DFT results

Hf4MnRu (space group Pmmn, orthorhombic) by PET-OMat-S (machine-learned potential) → cell volume V 220.3 Å³, number of formula units Z 2, volume per atom 18.36 Å³
tetragonal BaTiO3 (space group P4mm) by r2SCAN+rVV10+SOC → unit cell volume (5 atoms) 63.98 Å³
BaTeO3 (space group R3m, rhombohedral) by DFT-r2SCAN → unit cell volume (hexagonal axes, Z = 3) 277.8 Å³, volume per atom 18.52 Å³
Ni2GeSi (space group P21/m) by DFT-PBEsol → volume of the conventional unit cell 100.1 Å³, number of formula units Z 2
Eu7H12Cl2 (space group P-6) by DFT-r2SCAN → unit cell volume 310.2 Å³, number of atoms in the cell 21
Ba2ScSbO6 (space group Fm-3m, cubic) by MACE-MPA-0 (machine-learned potential) → cell volume V 572.6 Å³, number of atoms in the cell 40, volume per atom 14.31 Å³
Ti3VAl2C2 (space group P3m1, trigonal) by HSE12 → cell volume V (8 atoms) 104.1 Å³, volume per atom 13.01 Å³
Cs2ZnGe3S8 (space group P2_1/c, monoclinic) by DFT-r2SCAN (remark: it relaxed far from the starting structure) → conventional cell volume 1616 Å³, number of atoms in the cell 56, volume per atom 28.85 Å³
HgCd4Se5 (space group R3m, rhombohedral) by AM05 → volume of the unit cell (hexagonal axes, 30 atoms) 878.3 Å³
beta′-NbRu by DFT-PBEsol → conventional cell volume 30.90 Å³, number of atoms in the cell 2
CsAg5Bi2 (space group P3m1, trigonal) by DFT-PBEsol → volume of the conventional unit cell (8 atoms) 219.2 Å³
VReS2Te2 (space group P-6m2, hexagonal) by PBE+D3(BJ) → volume of the unit cell (6 atoms) 122.8 Å³
LiTiO2 (space group P4/mmm, tetragonal) by LDA+U → volume of the conventional unit cell 33.15 Å³, number of formula units Z 1, volume per atom 8.288 Å³
W2SSe3 (space group P3m1, trigonal) by r2SCAN+D3(BJ) → unit cell volume 119.1 Å³, number of formula units Z 1
KSc2NbO6 (space group R3, rhombohedral) by WC → unit-cell volume (hexagonal axes, 30 atoms) 380.9 Å³
Mg2ZnS3 (space group I-4m2, tetragonal) by DFT-HSE06 → unit cell volume (Z = 2) 261.1 Å³
SrBe4O5 (space group C2, monoclinic) by DFT-r2SCAN → cell volume 574.2 Å³, number of atoms in the cell 60
Ba2CaHf3O9 (space group P4/mmm, tetragonal) by MACE-MPA-0 (machine-learned potential) → cell volume V (15 atoms) 217.6 Å³
BaCaSn (space group Pnma, orthorhombic) by r2SCANh → cell volume 457.8 Å³, number of formula units Z 4, volume per atom 38.15 Å³
LaNbO3 (space group Pma2, orthorhombic) by DFT-r2SCAN → unit cell volume (Z = 4) 283.4 Å³
AgIn3 (space group P4/mmm, tetragonal) by PET-OMat-S (machine-learned potential) → unit cell volume (4 atoms) 97.80 Å³, volume per atom 24.45 Å³
Li3TaO4 (space group I-43m, cubic) by DFT-r2SCAN (remark: doubtful: the cell isn't fully relaxed) → unit cell volume 593.2 Å³, number of atoms in the cell 64
LiAgTaNbO6 (space group R3, rhombohedral) by SevenNet-0 (machine-learned potential) → cell volume V (hexagonal axes) 361.3 Å³, number of formula units Z 3, volume per atom 12.04 Å³
HgHfF6 (space group Fm-3m, cubic) by PET-MAD-S 1.6 (machine-learned potential) → volume of the conventional unit cell (Z = 4) 629.9 Å³
MgSO4 (space group Cmcm) by DFT (LDA) → cell volume V 256.7 Å³, number of atoms in the cell 24, volume per atom 10.70 Å³
ScMgRh2 (space group Fm-3m, cubic) by DFT-PBEsol → cell volume 245.4 Å³, number of formula units Z 4
Ru3Ga (space group Fm-3m) by PET-OMat-S (machine-learned potential) → conventional cell volume (Z = 4) 227.1 Å³
LaNiSn2 (space group Cmcm, orthorhombic) by PET-OMat-S (machine-learned potential) → unit-cell volume 381.0 Å³, number of formula units Z 4
K2ZnSiO4 (space group I-4) by r2SCAN+U → cell volume V 230.2 Å³, number of formula units Z 2
Cu3Au-type Pt3Sn by PET-OMat-S (machine-learned potential) → conventional cell volume (Z = 1) 66.89 Å³
CrTaMo2O10 (space group P4/n, tetragonal) by r2SCAN+U → volume of the conventional unit cell 367.9 Å³, number of formula units Z 2
V8CrTa (space group C2/m, monoclinic) by MACE-MPA-0 (machine-learned potential) → unit cell volume (20 atoms) 273.2 Å³